1. CsLaTe₄ (space group P4/nbm, tetragonal): r2SCAN+rVV10 volume of the conventional unit cell 469.7 Å³, number of atoms in the cell 12
2. Tl₅Sb₄Bi (space group Cm, monoclinic): PBEsol conventional cell volume 749.8 Å³, number of atoms in the cell 20
3. Sc₂Ti₂BiSb (space group I4mm, tetragonal): r²SCAN unit cell volume (Z = 2) 259.0 Å³
4. CsSbCl6 (space group R-3m): PET-MAD-S 1.6 (machine-learned potential) cell volume (hexagonal axes, Z = 3) 796.3 Å³
5. ordered Cd₀.₇₅Hg₀.₂₅Te (space group P4̄3m, cubic): PET-OMAD-S (machine-learned potential) unit cell volume (8 atoms) 274.8 Å³
6. TiGeO₄ (space group Cmmm, orthorhombic): rigid-ion Morse (force field) unit cell volume (Z = 2) 119.1 Å³, volume per atom 9.924 Å³
7. MgPo (space group F-43m): OFR2 unit cell volume 286.4 Å³, number of formula units Z 4
8. RbGaBr₃ (space group C2/m, monoclinic): r²SCAN unit-cell volume (Z = 4) 741.6 Å³